C14H12N6S2 [P-1, #2] by r2SCAN+rVV10 -> hole mass (at 13° from [1−10]) 3.9 m_e, hole mass (at 28° from a) 20 m_e
Cs1 O6 Pa1 U1 [Imma, #74] by r²SCAN -> hole mass (along a) 4.2 m_e, hole mass (along c) 5.0 m_e, hole mass (along b) 5.5 m_e
NaAuNpTe3 [Cmcm] by r2SCAN+rVV10 -> hole mass (along a) 0.55 m_e, hole mass (along c) 2.4 m_e, hole mass (along b) 30 m_e
YSCl [Pmmn] by r2SCAN+rVV10 -> hole mass (along b) 0.25 m_e, hole mass (along a) 1.2 m_e
C17H15N2O3P [P-1, #2] by r2SCAN+rVV10 -> hole mass (at 9° from [1−10]) 34 m_e, hole mass (at 11° from [111]) 43 m_e
O4 Sc1 Ta1 [C2/c, #15] by r²SCAN -> hole mass (at 18° from the normal to the bc plane) 1.4 m_e, hole mass (at 18° from c) 3.4 m_e, hole mass (along b) 8.5 m_e
Ge1 In2 Te6 [C2/c, #15] by r2SCAN+rVV10 -> hole mass (at 25° from [101]) 0.65 m_e, hole mass (along b) 1.6 m_e, hole mass (at 11° from [10−1]) 2.3 m_e
MoTeSe [P-3m1] by r2SCAN+rVV10 -> hole mass (in the ab plane) 0.81 m_e